{"formula": "cubic NaLi3F4", "sg": "Pm-3m", "xc": "PBE+D3", "unit cell volume (8 atoms) [Å³]": 76.14}
{"formula": "monoclinic sodium bismuth sulfide", "sg": "Cm", "xc": "PET-OMAD-S (machine-learned potential)", "unit cell volume [Å³]": 753.8, "number of atoms in the cell": 32}
{"formula": "tetragonal Ga5PSb4", "sg": "P4/mmm", "xc": "LDA", "unit cell volume [Å³]": 204.6, "number of atoms in the cell": 10}
{"formula": "trigonal BaPb2", "sg": "P-3m1", "xc": "HSE06", "unit cell volume [Å³]": 113.6, "number of atoms in the cell": 3}